Calculated properties

Compound	Symmetry	Method	Highest polar longitudinal optical phonon frequency [1/cm]	experiment
BiTaO4	Pnc2, #30	r2SCAN meta-GGA	759	-
BaHfV2O8	P-3m1, #164	r2SCAN meta-GGA	988	-
CuMg2GaS4	I-42m	r2SCAN meta-GGA	424	-
MnPtF6	R-3	r2SCAN+U and HSE06	637	-
ZrVO4F	C2/m, #12	r2SCAN meta-GGA	1070	-
CaGeO3	I41/a	r2SCAN meta-GGA	819	-
delafossite LuAgO2	R-3m	r2SCAN meta-GGA	639	-
Ba2MnAs2	Ibam	r2SCAN+rVV10 and PBEsol+U	221	-
rock-salt RbCl	Fm-3m	r2SCAN and r2SCAN+rVV10	179	zone-centre LO phonon = 173 cm⁻¹ (NaCl structure, 80 K, inelastic neutron scattering)
Ba3Sb2S7	C2/c, #15	r2SCAN and r2SCAN+rVV10	492	-
Cu2O	I41/amd, #141	r2SCAN meta-GGA	662	-
Ba2CuF6	Cmce	r2SCAN and HSE06	555	-
CaZnCoF6	P-31c, #163	r2SCAN+U and HSE06	504	-
ScZrTaO6	P42nm	r2SCAN meta-GGA	804	-
ZnNiPt2O6	Cmmm	r2SCAN+U	755	-